r2SCAN shifted to the HSE06 gap gives Ba1 Lu2 S4 in Pnma a static refractive index n(0) of 2.35, an electronic contribution to the dielectric constant of 5.52, an index of refraction n for 589 nm light of 2.46, a long-wavelength birefringence of 0.047, a birefringence (λ = 589 nm) of 0.060 and a direct-transition absorption onset at α = 1 × 10⁴ cm⁻¹ of 3.49 eV.
r2SCAN+rVV10 shifted to the HSE06 gap predicts that C4H2N2O2STl2 in P21/c has a static refractive index n(0) of 2.19, an electronic contribution to the dielectric constant of 4.80, an index of refraction n for 589 nm light of 2.30, a long-wavelength birefringence of 0.371, a birefringence (λ = 589 nm) of 0.436 and an Abbe number of 14.
r2SCAN shifted to the HSE06 gap predicts that C1 F1 Mg1 O3 Rb1 in P-62m has a static refractive index n(0) of 1.54, an electronic contribution to the dielectric constant of 2.36, an index of refraction n for 589 nm light of 1.55, a long-wavelength birefringence of 0.117, a birefringence (λ = 589 nm) of 0.123 and an Abbe number of 78.
r2SCAN shifted to the HSE06 gap predicts that As3 Ca2 Zn2 in C2/m has a static refractive index n(0) of 3.30, an electronic contribution to the dielectric constant of 10.9, an index of refraction n for 589 nm light of 3.76, a long-wavelength birefringence of 0.220, a birefringence (λ = 589 nm) of 0.526 and a direct-transition absorption onset at α = 1 × 10⁴ cm⁻¹ of 1.37 eV.
r2SCAN+rVV10 shifted to the HSE06 gap predicts that B1 Bi1 Ra1 S4 in C2/m has a static refractive index n(0) of 2.49, an electronic contribution to the dielectric constant of 6.18, an index of refraction n for 589 nm light of 2.68, a long-wavelength birefringence of 0.396, a birefringence (λ = 589 nm) of 0.568 and an Abbe number of 8.9.
r2SCAN shifted to the HSE06 gap gives spinel MgIn2O4 in Fd-3m a static refractive index n(0) of 1.87, an electronic contribution to the dielectric constant of 3.49, an index of refraction n for 589 nm light of 1.91, an Abbe number of 32, a direct-transition absorption onset at α = 1 × 10⁴ cm⁻¹ of 4.29 eV and a calculated onset energy in excess of the band gap E_g of 0.75 eV.
r2SCAN+rVV10 shifted to the HSE06 gap gives C4H10CdCl4F6N2 in C2/c a static refractive index n(0) of 1.61, an electronic contribution to the dielectric constant of 2.59, an index of refraction n for 589 nm light of 1.63, a long-wavelength birefringence of 0.023, a birefringence (λ = 589 nm) of 0.024 and an Abbe number of 48.
r2SCAN+U+rVV10 shifted to the HSE06 gap gives PbMgMnCl6 in P-31c a static refractive index n(0) of 1.89, an electronic contribution to the dielectric constant of 3.56, an index of refraction n for 589 nm light of 1.93, a long-wavelength birefringence of 0.000, a birefringence (λ = 589 nm) of 0.001 and an Abbe number of 27.
r2SCAN+rVV10 shifted to the HSE06 gap predicts that C11H13NO3 in P21 has a static refractive index n(0) of 1.72, an electronic contribution to the dielectric constant of 2.96, an index of refraction n for 589 nm light of 1.77, a long-wavelength birefringence of 0.022, a birefringence (λ = 589 nm) of 0.054 and an Abbe number of 18.
r2SCAN shifted to the HSE06 gap predicts that Ba1 O4 Se1 in P21/c has a static refractive index n(0) of 1.71, an electronic contribution to the dielectric constant of 2.91, an index of refraction n for 589 nm light of 1.72, a long-wavelength birefringence of 0.033, a birefringence (λ = 589 nm) of 0.034 and an Abbe number of 58.
r2SCAN+rVV10 shifted to the HSE06 gap gives CaGa2Te4 in Cccm a static refractive index n(0) of 2.98, an electronic contribution to the dielectric constant of 8.88, an index of refraction n for 589 nm light of 3.56, a long-wavelength birefringence of 0.349, a birefringence (λ = 589 nm) of 0.435 and a direct-transition absorption onset at α = 1 × 10⁴ cm⁻¹ of 2.20 eV.
r2SCAN shifted to the HSE06 gap gives H3 K2 Na1 in P-3m1 a static refractive index n(0) of 1.61, an electronic contribution to the dielectric constant of 2.59, an index of refraction n for 589 nm light of 1.66, a long-wavelength birefringence of 0.005, a birefringence (λ = 589 nm) of 0.007 and an Abbe number of 18.
r2SCAN shifted to the HSE06 gap gives Ag1 F1 in P63/mmc a static refractive index n(0) of 1.76, an electronic contribution to the dielectric constant of 3.09, an index of refraction n for 589 nm light of 1.92, a long-wavelength birefringence of 0.046, a birefringence (λ = 589 nm) of 0.058 and a direct-transition absorption onset at α = 1 × 10⁴ cm⁻¹ of 2.16 eV. As measured, Ag1 F1 (Fm-3m) has a refractive index of 1.8 (at 589 nm). As measured, Ag1 F1 (rock salt, Fm-3m) has an electronic permittivity of 2.9.
r2SCAN+rVV10 shifted to the HSE06 gap gives Cl1 Ga1 O1 in Pmmn a static refractive index n(0) of 1.86, an electronic contribution to the dielectric constant of 3.45, an index of refraction n for 589 nm light of 1.88, a long-wavelength birefringence of 0.126, a birefringence (λ = 589 nm) of 0.135 and an Abbe number of 45.
r2SCAN shifted to the HSE06 gap predicts that Y2Zr24O51 in Pmm2 has a static refractive index n(0) of 2.16, an electronic contribution to the dielectric constant of 4.65, an index of refraction n for 589 nm light of 2.20, a long-wavelength birefringence of 0.092, a birefringence (λ = 589 nm) of 0.101 and an Abbe number of 38.
r2SCAN+rVV10 shifted to the HSE06 gap predicts that Br5 Cl2 Cs3 Sn2 in I4/mmm has a static refractive index n(0) of 2.21, an electronic contribution to the dielectric constant of 4.89, an index of refraction n for 589 nm light of 2.45, a long-wavelength birefringence of 0.348, a birefringence (λ = 589 nm) of 0.468 and a direct-transition absorption onset at α = 1 × 10⁴ cm⁻¹ of 1.30 eV.